DFT results

At the GGA-PBEsol level, GeSiC2 (R3m) shows a volume of the conventional unit cell (hexagonal axes) of 133.3 Å³, a number of formula units Z of 3 and a volume per atom of 11.11 Å³.
At the r²SCAN level, intermetallic Fe2RuRh5 (Pbam) shows a unit cell volume of 214.7 Å³ and a number of formula units Z of 2.
According to PET-MAD-S 1.6 (machine-learned potential), CaInF6 (calcium indium fluoride) (Fm-3m) has a volume of the unit cell (32 atoms) of 639.0 Å³ and a volume per atom of 19.97 Å³.
According to r²SCAN, AgIn31S32 (silver indium sulfide) (Cm) has a unit cell volume (128 atoms) of 3118 Å³.
According to r²SCAN, Cs2HAuBr6 (I4/mmm) has a volume of the conventional unit cell (20 atoms) of 671.2 Å³ and a volume per atom of 33.56 Å³.
At the r2SCAN+rVV10 level, Sn2ZrS3Te3 (P3m1) shows a cell volume of 247.5 Å³ and a number of atoms in the cell of 9.
At the r²SCAN level, intermetallic ScFeAl (Cmcm) shows a unit cell volume (Z = 8) of 388.6 Å³.
At the r²SCAN level, Au2Bi2O2SeS (Imma) shows a unit-cell volume (32 atoms) of 610.9 Å³ and a volume per atom of 19.09 Å³.